Computed values

[HSE06 + SOC] orthorhombic lead zirconate in Pnma, #62, hole-type charge carriers: highest power factor normalised by the relaxation time at 300 K = 13 ×10¹⁰ W/(m K² s), highest power factor normalised by the relaxation time at 600 K = 31 ×10¹⁰ W/(m K² s), highest power factor normalised by the relaxation time at 900 K = 45 ×10¹⁰ W/(m K² s)
[r²SCAN + SOC] TlSmS2 in R-3m, holes: highest power factor normalised by the relaxation time at 300 K = 2.7 ×10¹⁰ W/(m K² s), highest power factor normalised by the relaxation time at 600 K = 7.4 ×10¹⁰ W/(m K² s), highest power factor normalised by the relaxation time at 900 K = 17 ×10¹⁰ W/(m K² s)
[r²SCAN + SOC] hexagonal La2O3 in P-3m1, electrons: highest power factor normalised by the relaxation time at 300 K = 23 ×10¹⁰ W/(m K² s), highest power factor normalised by the relaxation time at 600 K = 46 ×10¹⁰ W/(m K² s), highest power factor normalised by the relaxation time at 900 K = 58 ×10¹⁰ W/(m K² s)
[r²SCAN + SOC] orthorhombic tantalum dioxyfluoride in Imma, #74, n-type carriers: highest power factor normalised by the relaxation time at 300 K with a Seebeck coefficient of magnitude no less than 100 microvolts per K = 11 ×10¹⁰ W/(m K² s)
[r²SCAN + SOC] Y2Ge2O7 in P43212, electrons: highest power factor normalised by the relaxation time at 300 K = 2.9 ×10¹⁰ W/(m K² s), highest power factor normalised by the relaxation time at 600 K = 8.0 ×10¹⁰ W/(m K² s), highest power factor normalised by the relaxation time at 900 K = 14 ×10¹⁰ W/(m K² s)
[r²SCAN + SOC] tetragonal germanium monosulfide in P4/nmm, #129, n-type carriers (remark: The undoped crystal's own electrons and holes change the coefficient by 10 μV/K or more up to 10¹⁹ per cm³ at 900 K, and the second set's often at heavier doping and lower temperature too. Those values hang on the gap, and on giving electrons and holes the same relaxation time. r2SCAN usually makes a gap too narrow. HSE06 gives these bands a gap of 1.13 eV): highest power factor normalised by the relaxation time at 300 K = 68 ×10¹⁰ W/(m K² s), highest power factor normalised by the relaxation time at 600 K = 150 ×10¹⁰ W/(m K² s), highest power factor normalised by the relaxation time at 900 K = 230 ×10¹⁰ W/(m K² s)
[HSE06 + SOC] BaCu2P2S6 in P-1, holes: highest power factor normalised by the relaxation time at 300 K = 11 ×10¹⁰ W/(m K² s), highest power factor normalised by the relaxation time at 600 K = 20 ×10¹⁰ W/(m K² s), highest power factor normalised by the relaxation time at 900 K = 25 ×10¹⁰ W/(m K² s)
[r²SCAN + SOC] monoclinic PdCuRbSe5 in P21/m, #11, n-type carriers (remark: The undoped crystal's own electrons and holes change the coefficient by 10 μV/K or more up to 10¹⁸ per cm³ at 900 K, and the second set's often at heavier doping and lower temperature too. Those values hang on the gap, and on giving electrons and holes the same relaxation time. r2SCAN usually makes a gap too narrow. HSE06 gives these bands a gap of 1.75 eV): highest power factor normalised by the relaxation time at 300 K = 6.0 ×10¹⁰ W/(m K² s), highest power factor normalised by the relaxation time at 600 K = 13 ×10¹⁰ W/(m K² s), highest power factor normalised by the relaxation time at 900 K = 19 ×10¹⁰ W/(m K² s)
[HSE06 + SOC] GaAl2P3 in Cc, holes: highest power factor normalised by the relaxation time at 300 K = 19 ×10¹⁰ W/(m K² s), highest power factor normalised by the relaxation time at 600 K = 52 ×10¹⁰ W/(m K² s), highest power factor normalised by the relaxation time at 900 K = 88 ×10¹⁰ W/(m K² s)
[r²SCAN + SOC] tetragonal Pt3Ge in I4/mcm, #140, n-type carriers (remark: The undoped crystal's own electrons and holes change the coefficient by 10 μV/K or more up to 10²⁰ per cm³ at 300 K, up to 10²¹ at 600 K and up to 10²¹ at 900 K, and the second set's often at heavier doping and lower temperature too. Those values, of which some even have their sign reversed, hang on the overlap, and on giving electrons and holes the same relaxation time. HSE06 gives these bands no gap): highest power factor normalised by the relaxation time at 300 K = 5.8 ×10¹⁰ W/(m K² s), highest power factor normalised by the relaxation time at 600 K = 8.7 ×10¹⁰ W/(m K² s), highest power factor normalised by the relaxation time at 900 K = 8.7 ×10¹⁰ W/(m K² s)
[r²SCAN + SOC] cubic PtCa6O8 in Fm-3m, #225, hole-type charge carriers: highest power factor normalised by the relaxation time at 300 K = 12 ×10¹⁰ W/(m K² s), highest power factor normalised by the relaxation time at 600 K = 13 ×10¹⁰ W/(m K² s), highest power factor normalised by the relaxation time at 900 K = 11 ×10¹⁰ W/(m K² s)
[r²SCAN + SOC] SiO2 in Cmc21, holes (remark: The holes are so heavy that they may hop rather than move in bands, which the calculation assumes): highest power factor normalised by the relaxation time at 300 K = 5.1 ×10¹⁰ W/(m K² s), highest power factor normalised by the relaxation time at 600 K = 6.4 ×10¹⁰ W/(m K² s), highest power factor normalised by the relaxation time at 900 K = 7.1 ×10¹⁰ W/(m K² s)
[HSE06 + SOC] cubic Tl2TeCl6 in Fm-3m, #225, n-type carriers: highest power factor normalised by the relaxation time at 300 K = 14 ×10¹⁰ W/(m K² s), highest power factor normalised by the relaxation time at 600 K = 30 ×10¹⁰ W/(m K² s), highest power factor normalised by the relaxation time at 900 K = 36 ×10¹⁰ W/(m K² s)
[HSE06 + SOC] cubic BiBa2SbO6 in Fm-3m, #225, hole-type charge carriers: highest power factor normalised by the relaxation time at 300 K = 25 ×10¹⁰ W/(m K² s), highest power factor normalised by the relaxation time at 600 K = 52 ×10¹⁰ W/(m K² s), highest power factor normalised by the relaxation time at 900 K = 72 ×10¹⁰ W/(m K² s)
[r²SCAN + SOC] hexagonal Ba2NO6H3 in P-62m, #189, hole-type charge carriers: highest power factor normalised by the relaxation time at 300 K = 13 ×10¹⁰ W/(m K² s), highest power factor normalised by the relaxation time at 600 K = 28 ×10¹⁰ W/(m K² s), highest power factor normalised by the relaxation time at 900 K = 35 ×10¹⁰ W/(m K² s)
[r²SCAN + SOC] monoclinic Li2B2Se5 in C2/c, #15, hole-type charge carriers: highest power factor normalised by the relaxation time at 300 K with a Seebeck coefficient of magnitude no less than 100 microvolts per K = 11 ×10¹⁰ W/(m K² s)
[HSE06 + SOC] triclinic C12H12F4O8Zn in P-1, #2, hole-type charge carriers (remark: The holes are so heavy that they may hop rather than move in bands, which the calculation assumes): highest power factor normalised by the relaxation time at 300 K = 1.4 ×10¹⁰ W/(m K² s), highest power factor normalised by the relaxation time at 600 K = 0.86 ×10¹⁰ W/(m K² s), highest power factor normalised by the relaxation time at 900 K = 0.82 ×10¹⁰ W/(m K² s)
[r²SCAN + SOC] orthorhombic BaTeS2 in Imm2, #44, hole-type charge carriers (remark: The undoped crystal's own electrons and holes change the coefficient by 10 μV/K or more up to 10¹⁸ per cm³ at 900 K, and the second set's often at heavier doping and lower temperature too. Those values hang on the gap, and on giving electrons and holes the same relaxation time. r2SCAN usually makes a gap too narrow. HSE06 gives these bands a gap of 1.64 eV): highest power factor normalised by the relaxation time at 300 K = 3.9 ×10¹⁰ W/(m K² s), highest power factor normalised by the relaxation time at 600 K = 12 ×10¹⁰ W/(m K² s), highest power factor normalised by the relaxation time at 900 K = 23 ×10¹⁰ W/(m K² s)
[r²SCAN + SOC] monoclinic Ga2Se5 in C2/m, #12, hole-type charge carriers: highest power factor normalised by the relaxation time at 300 K = 14 ×10¹⁰ W/(m K² s), highest power factor normalised by the relaxation time at 600 K = 32 ×10¹⁰ W/(m K² s), highest power factor normalised by the relaxation time at 900 K = 45 ×10¹⁰ W/(m K² s)
[r²SCAN + SOC] SrTa2N4 in Cmcm, electrons (remark: The undoped crystal's own electrons and holes change the coefficient by 10 μV/K or more up to 10¹⁸ per cm³ at 600 K and up to 10¹⁹ at 900 K, and the second set's often at heavier doping and lower temperature too. Those values hang on the gap, and on giving electrons and holes the same relaxation time. r2SCAN usually makes a gap too narrow. HSE06 gives these bands a gap of 1.15 eV): highest power factor normalised by the relaxation time at 300 K = 3.6 ×10¹⁰ W/(m K² s), highest power factor normalised by the relaxation time at 600 K = 9.7 ×10¹⁰ W/(m K² s), highest power factor normalised by the relaxation time at 900 K = 18 ×10¹⁰ W/(m K² s)
[HSE06 + SOC] alpha-W2La2O9, n-type carriers: highest power factor normalised by the relaxation time at 300 K = 5.6 ×10¹⁰ W/(m K² s), highest power factor normalised by the relaxation time at 600 K = 5.4 ×10¹⁰ W/(m K² s), highest power factor normalised by the relaxation time at 900 K = 4.5 ×10¹⁰ W/(m K² s)
[r²SCAN + SOC] hexagonal In2Pt3 in P63/mmc, #194, n-type carriers (remark: The undoped crystal's own electrons and holes change the coefficient by 10 μV/K or more up to 10²¹ per cm³ at 300 K, up to 10²¹ at 600 K and up to 10²¹ at 900 K, and the second set's often at heavier doping and lower temperature too. Those values, of which some even have their sign reversed, hang on the overlap, and on giving electrons and holes the same relaxation time): highest power factor normalised by the relaxation time at 300 K = 4.6 ×10¹⁰ W/(m K² s), highest power factor normalised by the relaxation time at 600 K = 9.7 ×10¹⁰ W/(m K² s), highest power factor normalised by the relaxation time at 900 K = 12 ×10¹⁰ W/(m K² s)
[HSE06 + SOC] orthorhombic CuBiSF2 in Cmcm, #63, n-type carriers: highest power factor normalised by the relaxation time at 300 K = 4.4 ×10¹⁰ W/(m K² s), highest power factor normalised by the relaxation time at 600 K = 16 ×10¹⁰ W/(m K² s), highest power factor normalised by the relaxation time at 900 K = 31 ×10¹⁰ W/(m K² s)
[r²SCAN + SOC] TiS3 in P21/m, holes (remark: The undoped crystal's own electrons and holes change the coefficient by 10 μV/K or more up to 10¹⁹ per cm³ at 600 K and up to 10¹⁹ at 900 K, and the second set's often at heavier doping and lower temperature too. Those values hang on the gap, and on giving electrons and holes the same relaxation time. r2SCAN usually makes a gap too narrow. HSE06 gives these bands a gap of 1.08 eV): highest power factor normalised by the relaxation time at 300 K = 8.7 ×10¹⁰ W/(m K² s), highest power factor normalised by the relaxation time at 600 K = 23 ×10¹⁰ W/(m K² s), highest power factor normalised by the relaxation time at 900 K = 40 ×10¹⁰ W/(m K² s)
[HSE06 + SOC] BaSnS2 in P21/c, holes: highest power factor normalised by the relaxation time at 300 K with a Seebeck coefficient of magnitude no less than 100 microvolts per K = 5.6 ×10¹⁰ W/(m K² s)
[HSE06 + SOC] triclinic TaY3O7 in P-1, #2, n-type carriers: highest power factor normalised by the relaxation time at 300 K = 10 ×10¹⁰ W/(m K² s), highest power factor normalised by the relaxation time at 600 K = 19 ×10¹⁰ W/(m K² s), highest power factor normalised by the relaxation time at 900 K = 25 ×10¹⁰ W/(m K² s)
[HSE06 + SOC] YNbRh2Sb2 in Pmn21, electrons: highest power factor normalised by the relaxation time at 300 K = 6.5 ×10¹⁰ W/(m K² s), highest power factor normalised by the relaxation time at 600 K = 23 ×10¹⁰ W/(m K² s), highest power factor normalised by the relaxation time at 900 K = 41 ×10¹⁰ W/(m K² s)
[HSE06 + SOC] orthorhombic HfMgN2 in Pnma, #62, hole-type charge carriers: highest power factor normalised by the relaxation time at 900 K with a Seebeck coefficient of magnitude no less than 100 microvolts per K = 25 ×10¹⁰ W/(m K² s)
[HSE06 + SOC] Ca6Ge2O in Fm-3m, holes: highest power factor normalised by the relaxation time at 300 K = 15 ×10¹⁰ W/(m K² s), highest power factor normalised by the relaxation time at 600 K = 34 ×10¹⁰ W/(m K² s), highest power factor normalised by the relaxation time at 900 K = 48 ×10¹⁰ W/(m K² s)
[HSE06 + SOC] rutile tin dioxide in P42/mnm, #136, hole-type charge carriers: highest power factor normalised by the relaxation time at 300 K = 4.7 ×10¹⁰ W/(m K² s), highest power factor normalised by the relaxation time at 600 K = 14 ×10¹⁰ W/(m K² s), highest power factor normalised by the relaxation time at 900 K = 30 ×10¹⁰ W/(m K² s)
[r²SCAN + SOC] bütschliite K2CaC2O6, n-type carriers: highest power factor normalised by the relaxation time at 300 K = 5.3 ×10¹⁰ W/(m K² s), highest power factor normalised by the relaxation time at 600 K = 17 ×10¹⁰ W/(m K² s), highest power factor normalised by the relaxation time at 900 K = 30 ×10¹⁰ W/(m K² s)
[HSE06 + SOC] monoclinic In3YS6 in P21/m, #11, n-type carriers: highest power factor normalised by the relaxation time at 300 K with a Seebeck coefficient of magnitude no less than 100 microvolts per K = 1.8 ×10¹⁰ W/(m K² s)